## SnZrSe4 (space group Cmc2_1, no. 36)
r²SCAN+rVV10 results
E_exfol: 19.7 meV/Å²
E_exf per atom: 68 meV per atom
single-layer ionisation potential: 5.24 eV

## ordered In0.5Ga0.5Te0.5Se0.5 (space group P3m1, no. 156)
r²SCAN+rVV10 results
E_exfol: 15.2 meV/Å²
E_exf per atom: 54 meV per atom
exfoliation energy E_exf referenced to a more stable stacking sequence: 15.6 meV/Å²
electrostatic potential step across the monolayer: 0.23 eV

## Bi2PbSe4 (space group R-3m, no. 166)
r²SCAN+rVV10 results
E_exfol: 18.6 meV/Å²
E_exf per atom: 40 meV per atom
single-layer ionisation potential: 6.16 eV

## Y8C3N (space group R-3m, no. 166)
r²SCAN+rVV10 results
E_exfol: 119.6 meV/Å²
E_exf per atom: 441 meV per atom
monolayer density of states at the Fermi level: 0.69 per eV per atom
monolayer work function: 3.82 eV
net magnetic moment of the monolayer: 2.36 μB per formula unit

## ScSe5 (space group Cmcm)
r²SCAN+rVV10 results
E_exfol: 17.3 meV/Å²
E_exf per atom: 62 meV per atom
monolayer density of states at the Fermi level: 0.26 per eV per atom
monolayer work function: 5.76 eV
vertical distance between the top and bottom atoms of a layer: 5.71 Å

## V3O7 (space group P2_1/c, no. 14)
r²SCAN+D4 results
E_exfol: 18.3 meV/Å²

## NbNiTe5 (space group Cmcm)
r²SCAN+rVV10 results
E_exfol: 23.3 meV/Å²
E_exf per atom: 93 meV per atom
monolayer density of states at the Fermi level: 0.26 per eV per atom
monolayer work function: 4.92 eV
vertical distance between the top and bottom atoms of a layer: 4.45 Å

## Ga2Ca2O2Se3 (space group P-3m1, no. 164)
r²SCAN+rVV10 results
E_exfol: 15.4 meV/Å²
E_exf per atom: 22 meV per atom
single-layer ionisation potential: 4.08 eV
monolayer electron affinity χ: 3.61 eV
vertical distance between the top and bottom atoms of a layer: 11.49 Å